Computed values

vanadium dioxide (Pbca) by r2SCAN+U → cell volume V (24 atoms) 246.2 Å³, volume per atom 10.26 Å³
Mo6PtGa (Pm-3) by SevenNet-0 (machine-learned potential) → unit-cell volume (8 atoms) 125.2 Å³
AlMo3N5 (Cmcm) by DFT-r2SCAN → conventional cell volume 725.0 Å³, number of atoms in the cell 72, volume per atom 10.07 Å³
MgSnSe2 (R-3m) by r2SCAN+rVV10 → unit-cell volume (hexagonal axes, 12 atoms) 286.7 Å³, volume per atom 23.89 Å³